crystal & symmetry & case & theory & remark & result \\
\hline
Si2N2O & Cmc2_1 & pair made of a B atom occupying a Si lattice site and a N antisite on the O site & HSE06 & - & E_b for B_Si^{1+} + N_O^{1+} -> (B_Si–N_O)^{2+} (energy released on pairing) 1.85 eV; E_b for B_Si^{0} + N_O^{1+} -> (B_Si–N_O)^{1+} (energy released on pairing) 1.69 eV; E_b for B_Si^{0} + N_O^{0} -> (B_Si–N_O)^{0} (energy released on pairing) 1.11 eV; E_b for B_Si^{1-} + N_O^{0} -> (B_Si–N_O)^{1-} (energy released on pairing) 0.34 eV; E_b for B_Si^{1-} + N_O^{1-} -> (B_Si–N_O)^{2-} (energy released on pairing) -1.28 eV \\
Cu2O & Pn-3m & Mg on Cu's site next to Mg on Cu's site & r2SCAN & the host may rearrange around Mg_Cu–Mg_Cu(0) & E_b for Mg_Cu^{0} + Mg_Cu^{0} -> (Mg_Cu–Mg_Cu)^{0} (energy released on pairing) 1.57 eV \\
HfZrO4 & Pc & W on Hf's site next to a vacancy of Hf, an ordered alloy & HSE06 & some electrons of W_Hf–v_Hf(-7) may be the host's own; W_Hf–v_Hf(-7) may not be converged; W_Hf–v_Hf can rearrange into a lower defect; some electrons of W_Hf(-6) may be the host's own; W_Hf(-6) may not be converged; the host may rearrange around W_Hf(-6); v_Hf can rearrange into a lower defect; a level of W_Hf–v_Hf may be missing & E_b for Fermi energy at the conduction band edge (energy released on pairing) -1.35 eV \\
2H-WSe2 & - & pair made of a H interstitial defect and a H interstitial defect & HSE06 & - & E_b for H_i^{1+} + H_i^{1+} -> (H_i–H_i)^{2+} (energy released on pairing) -0.35 eV; E_b for H_i^{0} + H_i^{0} -> (H_i–H_i)^{0} (energy released on pairing) 1.86 eV \\
diamond-cubic Ge & Fd-3m & N on Ge's site next to interstitial O & HSE06 & - & E_b for N_Ge^{1+} + O_i^{0} -> (N_Ge–O_i)^{1+} (energy released on pairing) 0.74 eV; E_b for N_Ge^{0} + O_i^{0} -> (N_Ge–O_i)^{0} (energy released on pairing) 0.82 eV; E_b for N_Ge^{1-} + O_i^{0} -> (N_Ge–O_i)^{1-} (energy released on pairing) 0.84 eV \\
alpha-quartz SiO2 & P3_221 & pair made of a S atom occupying an O lattice site and a missing Si atom & PBE0 & S_O(+2) may not be converged; the host may rearrange around S_O(+2) & E_b for S_O^{2+} + v_Si^{0} -> (S_O–v_Si)^{2+} (energy released on pairing) 12.85 eV \\
monoclinic HfO2 & P21/c & Si on Hf's site next to interstitial F & PBE0 & Si_Hf–F_i can rearrange into a lower defect; F_i can rearrange into a lower defect & E_b for Si_Hf^{0} + F_i^{1-} -> (Si_Hf–F_i)^{1-} (energy released on pairing) 0.82 eV \\
hafnon (HfSiO4) & - & pair made of a Si antisite on the Hf site and a Si antisite on the Hf site & PBE0 & - & E_b for Si_Hf^{1+} + Si_Hf^{1+} -> (Si_Hf–Si_Hf)^{2+} (energy released on pairing) 1.65 eV; E_b for Si_Hf^{0} + Si_Hf^{1+} -> (Si_Hf–Si_Hf)^{1+} (energy released on pairing) 1.39 eV; E_b for Si_Hf^{0} + Si_Hf^{0} -> (Si_Hf–Si_Hf)^{0} (energy released on pairing) 0.99 eV; E_b for Si_Hf^{1-} + Si_Hf^{1-} -> (Si_Hf–Si_Hf)^{2-} (energy released on pairing) 3.28 eV \\
2H-MoS2 & P63/mmc & W on Mo's site next to a vacancy of Mo & r2SCAN & - & E_b for W_Mo^{0} + v_Mo^{0} -> (W_Mo–v_Mo)^{0} (energy released on pairing) 0.08 eV; E_b for W_Mo^{0} + v_Mo^{1-} -> (W_Mo–v_Mo)^{1-} (energy released on pairing) 0.10 eV; E_b for W_Mo^{0} + v_Mo^{2-} -> (W_Mo–v_Mo)^{2-} (energy released on pairing) 0.07 eV \\
corundum (Al2O3) & - & pair made of a La atom occupying an Al lattice site and a missing Al atom & PBE0 & La_Al–v_Al can rearrange into a lower defect; v_Al can rearrange into a lower defect & E_b for La_Al^{0} + v_Al^{1-} -> (La_Al–v_Al)^{1-} (energy released on pairing) 2.01 eV \\
ZrSiO4 & I41/amd & vacancy of O next to interstitial H & HSE06 & the atom fills the vacancy & E_b for v_O^{0} + H_i^{1+} -> (v_O–H_i)^{1+} (energy released on pairing) 2.01 eV \\
rhombohedral LaAlO3 & - & pair made of a Ca atom occupying a La lattice site and a Si atom occupying an Al lattice site & HSE06 & - & E_b for Ca_La^{0} + Si_Al^{1+} -> (Ca_La–Si_Al)^{1+} (energy released on pairing) 0.03 eV; E_b for Ca_La^{1-} + Si_Al^{1+} -> (Ca_La–Si_Al)^{0} (energy released on pairing) 0.15 eV \\
monoclinic ZrO2 & P21/c & La on Zr's site next to Ta on Zr's site & PBE0 & - & E_b for La_Zr^{0} + Ta_Zr^{1+} -> (La_Zr–Ta_Zr)^{1+} (energy released on pairing) 0.13 eV; E_b for La_Zr^{1-} + Ta_Zr^{1+} -> (La_Zr–Ta_Zr)^{0} (energy released on pairing) 0.29 eV; E_b for La_Zr^{1-} + Ta_Zr^{0} -> (La_Zr–Ta_Zr)^{1-} (energy released on pairing) 0.13 eV \\
InGaZnO4 & P2/m & pair made of a Sn atom occupying a Ga lattice site and a missing Zn atom, chemically ordered alloy & PBE0 & - & E_b for Sn_Ga^{1+} + v_Zn^{2-} -> (Sn_Ga–v_Zn)^{1-} (energy released on pairing) 0.99 eV \\
wurtzite AlN & P6_3mc & pair made of a Be atom occupying an Al lattice site and a Be atom occupying an Al lattice site & r2SCAN & - & E_b for Be_Al^{1-} + Be_Al^{0} -> (Be_Al–Be_Al)^{1-} (energy released on pairing) 0.26 eV; E_b for Be_Al^{1-} + Be_Al^{1-} -> (Be_Al–Be_Al)^{2-} (energy released on pairing) -0.59 eV \\
4H-SiC & - & pair made of a Mg atom occupying a Si lattice site and an O interstitial defect & HSE06 & - & E_b for Mg_Si^{0} + O_i^{1+} -> (Mg_Si–O_i)^{1+} (energy released on pairing) 1.73 eV; E_b for Mg_Si^{0} + O_i^{0} -> (Mg_Si–O_i)^{0} (energy released on pairing) 1.81 eV; E_b for Mg_Si^{1-} + O_i^{0} -> (Mg_Si–O_i)^{1-} (energy released on pairing) 1.54 eV; E_b for Mg_Si^{2-} + O_i^{0} -> (Mg_Si–O_i)^{2-} (energy released on pairing) 0.30 eV \\
zinc-blende GaP & - & pair made of a missing P atom and a H interstitial defect & r2SCAN & v_P–H_i can rearrange into a lower defect; v_P can rearrange into a lower defect & E_b for v_P^{1+} + H_i^{1+} -> (v_P–H_i)^{2+} (energy released on pairing) 1.35 eV; E_b for v_P^{1-} + H_i^{1+} -> (v_P–H_i)^{0} (energy released on pairing) 2.01 eV; E_b for v_P^{0} + H_i^{1-} -> (v_P–H_i)^{1-} (energy released on pairing) 1.99 eV \\
wurtzite GaN & P63mc & Ge on Ga's site next to a vacancy of Ga & r2SCAN & - & E_b for Ge_Ga^{1+} + v_Ga^{0} -> (Ge_Ga–v_Ga)^{1+} (energy released on pairing) 0.25 eV; E_b for Ge_Ga^{1+} + v_Ga^{1-} -> (Ge_Ga–v_Ga)^{0} (energy released on pairing) 0.81 eV; E_b for Ge_Ga^{1+} + v_Ga^{2-} -> (Ge_Ga–v_Ga)^{1-} (energy released on pairing) 1.16 eV; E_b for Ge_Ga^{1+} + v_Ga^{3-} -> (Ge_Ga–v_Ga)^{2-} (energy released on pairing) 1.48 eV \\
rutile SnO2 & P42/mnm & vacancy of O next to a vacancy of Sn & HSE06 & v_O–v_Sn can rearrange into a lower defect; v_Sn(-4) may not be converged; v_Sn can rearrange into a lower defect & E_b for Fermi energy at the conduction band edge (energy released on pairing) 3.99 eV \\
wurtzite ZnO & - & pair made of a Mg atom occupying a Zn lattice site and a Si atom occupying a Zn lattice site & HSE06 & - & E_b for Fermi energy at the valence band edge (energy released on pairing) -0.01 eV; E_b for Fermi energy at mid-gap (energy released on pairing) -0.01 eV; E_b for Fermi energy at the conduction band edge (energy released on pairing) -0.01 eV; E_b for neutral defects (energy released on pairing) -0.01 eV \\
ZB GaAs & - & pair made of a Zn atom occupying a Ga lattice site and a H interstitial defect & HSE06 & - & E_b for Zn_Ga^{1-} + H_i^{1+} -> (Zn_Ga–H_i)^{0} (energy released on pairing) 0.74 eV \\
zinc-blende SiGe & - & pair made of a B atom occupying a Si lattice site and a H interstitial defect, chemically ordered alloy & HSE06 & B_Si–H_i(0) can rearrange into a lower defect; B_Si(-1) can rearrange into a lower defect & E_b for B_Si^{1-} + H_i^{1+} -> (B_Si–H_i)^{0} (energy released on pairing) 0.90 eV \\
beta-Si3N4 & P6_3/m & pair made of a B atom occupying a Si lattice site and an O interstitial defect & r2SCAN & B_Si–O_i can rearrange into a lower defect & E_b for B_Si^{1-} + O_i^{0} -> (B_Si–O_i)^{1-} (energy released on pairing) 0.66 eV \\